DFT results

Calculations on Zn$_2$Sb (C2/m) with r²SCAN yield a width of the hyperbolic region of 0.00 eV and a mean imaginary part of the interband dielectric function from 800 to 2500 nm of 45.
Calculations on PtGeF6 (C2/m) with r²SCAN+rVV10 shifted to the HSE06 gap yield a refractive index at 589 nm for light polarized at 53° to a of 1.60, a b-axis refractive index at 589 nm of 1.65 and a 589 nm refractive index for polarization 33° off the c-axis of 1.68.
Calculations on WCl6 (R-3) with r²SCAN+rVV10 yield an energy above the ground-state hull of 0.0 meV/atom, a cohesive energy of 3.44 eV/atom, a density ρ of 3.74 g/cc and a SOC-corrected formation energy of -1.112 eV/atom. Experimentally, it has a density of 3.52 g/cm³ (288 to 298 K) and a formation enthalpy of -602.5 kJ/mol (298 K).
With r²SCAN, we obtain for CuTiTeO$_6$ (C2/c) a Ti–O nearest-neighbor distance of 1.89 angstrom, a Te–O nearest-neighbor distance of 1.90 angstrom and a Cu–O nearest-neighbor distance of 1.98 angstrom.
With r²SCAN+rVV10, we obtain for InNF (C2/m) (remark: has imaginary modes) a most imaginary phonon frequency of -97 cm-1 and a frequency of the highest phonon mode of 2391 cm-1.
Calculations on RbGeAs (R3m) with r²SCAN+rVV10 yield an energy above the ground-state hull of 58 meV/atom, a cohesive energy of 3.03 eV/atom and a density ρ of 4.53 g/cc.
Calculations on LiGaGeSe$_4$ (I-4) with DD-r²SCANH with spin-orbit coupling yield a calculated band gap of 2.94 eV.
With r²SCAN, we obtain for Be$_3$Au deposited on a-HfO$_2$ (remark: a learned potential made the glass) a Φ$_m$,vac (separated metal slab) of 4.101 eV and a work per unit area to separate the interface without relaxation of 3.012 J m-2.
Calculations on Bi$_2$CuO$_3$(SO$_4$) (C2/c) with r²SCAN yield a net spin moment of 0.00 μ_B/atom.
With r²SCAN+D3(BJ), we obtain for W2SeSTe2 (P1) (remark: doubtful) an electron effective mass m* of 0.66 m0.
With HSE06 + SOC, we obtain for MgAs$_4$ (P4$_1$2$_1$2) an undoped conductivity σ along lattice vector a divided by scattering time τ at 900 K of 0.0015 ×10¹⁸ per Ω m s and a c-axis electrical conductivity per relaxation time σ/τ of the undoped material at 900 K of 0.0012 ×10¹⁸ per Ω m s.
Calculations on YNbO$_4$ (C2/m) with MACE-MPA-0 (machine-learned potential) yield a lowest optical phonon frequency at Γ (imaginary shown as negative) of -42.34 cm-1.
Calculations on Mg$_5$Au$_4$Al$_4$ (I4/m) with r²SCAN yield a single-crystal elastic constant C11 of 121 GPa, a single-crystal elastic constant C12 of 61.5 GPa, a single-crystal elastic constant C13 of 65.8 GPa, a single-crystal elastic constant C33 of 127 GPa, a single-crystal elastic constant C44 of 39.4 GPa and a single-crystal elastic constant C66 of 24.7 GPa.
With r²SCAN, we obtain for Y5Ga2Bi (I4/mcm) a number of electrons outside the atoms per formula unit of 0.27.
With r²SCAN, we obtain for SrLa$_2$Ir (R-3m) a DOS(E$_F$) of 0.79 per eV per atom.
With GW (G0W0 from r²SCAN), we obtain for CaMoN$_2$ (P6$_3$/mmc) a calculated minimum vertical band gap of 1.650 eV.
With r²SCAN with HSE06 band edges, we obtain for $\mathrm{Cd_{Ag}}$ in Ag$_2$SO$_3$ (P2$_1$/c) (on the 4e position, fractional coordinates 0.37, 0.11, 0.56) an unpaired electron number in the q = +1 state of 0.00, an unpaired electron number in the q = 0 state of 1 and an unpaired electron number in the q = -1 state of 0.00.
With PBEsol+DMFT, we obtain for CoAg$_2$Al$_2$ (Fmmm) a largest screened d-shell local moment in the paramagnetic phase of 1.642 μ_B and a largest equal-time local magnetic moment of any d shell of 1.846 μ_B.
Calculations on Ca$_3$Au$_2$Al$_3$ (Pnma) with r²SCAN yield a total DOS at the Fermi energy calculated with SOC of 0.57 per eV per atom.
Calculations on CsNaIrCl6 (P312) with r²SCAN+rVV10 yield an Ir–Cl nearest-neighbor distance of 2.33 angstrom, a Na–Cl nearest-neighbor distance of 2.74 angstrom and a Cs–Cl nearest-neighbor distance of 3.41 angstrom.
Calculations on TiRh (Cmcm) with r²SCAN yield a reflectance at 450 nm of 53 %, a reflectance at 550 nm of 50 %, a reflectance at 633 nm of 54 % and a reflectance at 650 nm of 55 %.
Calculations on half-Heusler YPtBi with r²SCAN+D4 yield a net spin moment of 0.00 μ_B/atom.
Calculations on Na$_2$LiGaSb$_2$ (Ibam) with r²SCAN+rVV10 yield a calculated band gap of 0.00 eV.
Calculations on KAgZrSe$_3$ (Cmcm) with r²SCAN+rVV10 shifted to the HSE06 gap yield a n(0) of 2.92, a high-frequency dielectric constant of 8.50, a refractive index at 589 nm of 3.40, a zero-frequency electronic birefringence Δn(0) of 0.499, a refractive-index anisotropy at 589 nm of 0.925 and a direct optical absorption onset E$_{onset}$ at 1 μm⁻¹ of 1.16 eV.